[r²SCAN] V3GeC (#63): pressure dependence ∂νi/∂P of the highest-frequency vibration = 3.8 cm-1/GPa, Grüneisen parameter of the highest-frequency mode = 1.08, lowest Grüneisen parameter among modes from 50 cm-1 upward = 0.7, K0 = 207 GPa
[r²SCAN] skutterudite IrP3: pressure dependence ∂νi/∂P of the highest-frequency vibration = 3.6 cm-1/GPa, Grüneisen parameter of the highest-frequency mode = 1.33, lowest Grüneisen parameter among modes from 50 cm-1 upward = -0.08, K0 = 183 GPa
[r²SCAN] TiTe (#194): pressure dependence ∂νi/∂P of the highest-frequency vibration = 6.6 cm-1/GPa, Grüneisen parameter of the highest-frequency mode = 1.39, lowest Grüneisen parameter among modes from 50 cm-1 upward = 1.38, K0 = 53 GPa
[r²SCAN] post-perovskite MgGeO3: pressure dependence ∂νi/∂P of the highest-frequency vibration = 5.0 cm-1/GPa, Grüneisen parameter of the highest-frequency mode = 1.25, lowest Grüneisen parameter among modes from 50 cm-1 upward = 0.6, K0 = 189 GPa [experimental value: MgGeO3 (ilmenite, R-3): bulk modulus = 187 GPa (powder, isothermal, K' assumed 4, cubic anvil press XRD)]
[r²SCAN] Cu3Si (#139): pressure dependence ∂νi/∂P of the highest-frequency vibration = 4.4 cm-1/GPa, Grüneisen parameter of the highest-frequency mode = 2.64, lowest Grüneisen parameter among modes from 50 cm-1 upward = 2.34, K0 = 164 GPa
[r²SCAN] CuAuSn (I4/mmm): pressure dependence ∂νi/∂P of the highest-frequency vibration = 3.8 cm-1/GPa, Grüneisen parameter of the highest-frequency mode = 2.28, lowest Grüneisen parameter among modes from 50 cm-1 upward = 1.2, K0 = 103 GPa
[r²SCAN] orthorhombic ZnSiN2 (#33): pressure dependence ∂νi/∂P of the highest-frequency vibration = 4.4 cm-1/GPa, Grüneisen parameter of the highest-frequency mode = 0.99, lowest Grüneisen parameter among modes from 50 cm-1 upward = 0.3, K0 = 214 GPa
[r²SCAN] calcium ferrite-type CaAl2O4 (#62): pressure dependence ∂νi/∂P of the highest-frequency vibration = 3.4 cm-1/GPa, Grüneisen parameter of the highest-frequency mode = 0.88, lowest Grüneisen parameter among modes from 50 cm-1 upward = 0.86, K0 = 204 GPa
[r2SCAN+rVV10] Ba(O2)5 (#124) (remark: In frozen waves, with the same functional and other k-points, the mode nearest to the one at 5 cm⁻¹ lies at 16, so that frequency is doubtful): pressure dependence ∂νi/∂P of the highest-frequency vibration = -3.6 cm-1/GPa, Grüneisen parameter of the highest-frequency mode = -0.08, lowest Grüneisen parameter among modes from 50 cm-1 upward = -0.08, K0 = 33 GPa
[r²SCAN] Pt3Ga (#140): pressure dependence ∂νi/∂P of the highest-frequency vibration = 1.7 cm-1/GPa, Grüneisen parameter of the highest-frequency mode = 1.70, lowest Grüneisen parameter among modes from 50 cm-1 upward = -0.1, K0 = 232 GPa
[r²SCAN] Fe7Co (P4/mmm): pressure dependence ∂νi/∂P of the highest-frequency vibration = 3.4 cm-1/GPa, Grüneisen parameter of the highest-frequency mode = 1.99, lowest Grüneisen parameter among modes from 50 cm-1 upward = 1.21, K0 = 180 GPa